Calculated properties

1. ordered In₀.₇₅Al₀.₂₅P in R3̄m: DFT (PBEsol) volume of the conventional unit cell (hexagonal axes) 461.6 Å³, number of atoms in the cell 24
2. AuIn₄Pt₂ in R3̄m: r2SCAN meta-GGA volume of the conventional unit cell (hexagonal axes) 455.9 Å³, number of atoms in the cell 21
3. O₅Sb₂Sr₂ in Pnma: r2SCAN meta-GGA volume of the conventional unit cell (36 atoms) 659.2 Å³, volume per atom 18.31 Å³
4. Ca2Pd2Ag in C2/c: DFT (PBEsol) volume of the conventional unit cell (Z = 4) 420.9 Å³
5. AgCo in Cmmm: PET-OMat-S (machine-learned potential) volume of the conventional unit cell 58.75 Å³, number of atoms in the cell 4
6. Cu₁₃Nb₈O₃₆Ta₄ in C2/m: r2SCAN meta-GGA volume of the conventional unit cell 1674 Å³, number of atoms in the cell 122, volume per atom 13.72 Å³
7. Cd₁₁F₂O₁₈Si₄ in P4mm: HSE06 hybrid DFT volume of the conventional unit cell (Z = 1) 466.9 Å³, volume per atom 13.34 Å³
8. Si₄TaZr₃ in Pm: MACE-MPA-0 (machine-learned potential) volume of the conventional unit cell 136.1 Å³, number of formula units Z 1
9. Sr6SnGeO2 in Fm-3m: DFT-LDA volume of the conventional unit cell 988.8 Å³, number of atoms in the cell 40
10. Ge₂Ni₉Ta in P4/mmm: r2SCAN meta-GGA volume of the conventional unit cell 136.2 Å³, number of formula units Z 1
11. C₄NbTi₃ in Pmmm: r2SCAN meta-GGA volume of the conventional unit cell 83.46 Å³, number of formula units Z 1
12. ZrPd4Pt in Cmmm: r2SCAN meta-GGA volume of the conventional unit cell (Z = 2) 189.2 Å³
13. InGa3Se2S2 in P3m1: PBE+D3(BJ) volume of the conventional unit cell 193.4 Å³, number of atoms in the cell 8
14. AlCdSbSe in R3m: r²SCANh volume of the conventional unit cell (hexagonal axes) 345.8 Å³, number of formula units Z 3, volume per atom 28.82 Å³
15. C₂PdRb₂ in P3̄m1: DFT (PBE) volume of the conventional unit cell (5 atoms) 136.2 Å³
16. InNbO₄ in P2₁/c: DFT (PBE) volume of the conventional unit cell (12 atoms) 140.0 Å³
17. NbO₅Y₂ in P1̄: r2SCAN meta-GGA volume of the conventional unit cell 213.8 Å³, number of formula units Z 2, volume per atom 13.36 Å³
18. BMn₇O₁₂ in I4₁/acd: r²SCAN+U volume of the conventional unit cell 1586 Å³, number of atoms in the cell 160
19. La₅Li₂O₂₆Si₆Y₃ in P3: r2SCAN meta-GGA volume of the conventional unit cell (Z = 1) 538.4 Å³
20. Sc6CuTe2 in P-62m: rMS-RPBEl volume of the conventional unit cell (9 atoms) 201.2 Å³, volume per atom 22.35 Å³
21. KCu4As2 in R-3m: r2SCAN meta-GGA volume of the conventional unit cell (hexagonal axes, Z = 3) 374.4 Å³, volume per atom 17.83 Å³
22. Ca2CdZnAs2S in R3m: r²SCAN+rVV10 volume of the conventional unit cell (hexagonal axes) 473.1 Å³, number of atoms in the cell 21, volume per atom 22.53 Å³
23. S₃Se₃Sn₂Ti in P3m1: r²SCAN+rVV10 volume of the conventional unit cell (Z = 1) 211.1 Å³, volume per atom 23.45 Å³
24. BrCl₄Cs in P2₁/c: r²SCAN+rVV10 volume of the conventional unit cell 377.5 Å³, number of atoms in the cell 12
25. Sc2Zn3Sn3 in Pmmm: r2SCAN meta-GGA volume of the conventional unit cell (Z = 1) 157.5 Å³
26. Hf₃NTa in Pm3̄m: r2SCAN meta-GGA volume of the conventional unit cell (5 atoms) 87.50 Å³
27. As₂In₂Sr in P6₃/mmc: HSE06 hybrid DFT volume of the conventional unit cell 284.9 Å³, number of atoms in the cell 10
28. AuLa₂LiO₂Te₂ in P4̄m2: HSE06 hybrid DFT volume of the conventional unit cell 172.9 Å³, number of atoms in the cell 8, volume per atom 21.61 Å³
29. AlBP2 in R3m: DFT (PBEsol) volume of the conventional unit cell (hexagonal axes) 189.7 Å³, number of atoms in the cell 12, volume per atom 15.81 Å³
30. spinel CdLu₂Se₄: DFT (PBEsol) volume of the conventional unit cell 1501 Å³, number of atoms in the cell 56
31. Ta3W in Pm-3n: r2SCAN meta-GGA volume of the conventional unit cell (Z = 2) 142.2 Å³
32. Sn3PtS3Se3Te2 in Pm: DFT (PBEsol) volume of the conventional unit cell 302.0 Å³, number of formula units Z 1